First-principles data

compound  symmetry  method  result
hexagonal BeO(11-20) grown on cubic GaN(110)  -  r²SCAN+rVV10 with HSE06 band edges  valence offset (film less substrate) -1.67 eV; conduction offset (film less substrate) 4.92 eV
C7H8BiBr3Te  No. 14  r²SCAN+rVV10  formation energy -0.16 eV/atom
VPSe  No. 71  PBEsol  density of states within about 0.2 eV of the Fermi level 0.786 states/eV per atom; spin polarisation near the Fermi level 13.13 %; shear modulus (Hill average) 93.91 GPa; Young's modulus (Hill average) 229.4 GPa; largest spin moment on one atom 0.280 μB; Poisson's ratio (Hill average) 0.222
C16H6F10N2  No. 2  r²SCAN+rVV10 shifted to the HSE06 gap  onset of direct absorption at 1 per μm 3.57 eV; theoretical onset above band gap 0.11 eV; onset of direct absorption at 10 per μm 3.60 eV; direct absorption at 589 nm 0.00 per μm; efficiency of an ideal solar cell 0.5 μm thick by direct absorption 1.0 %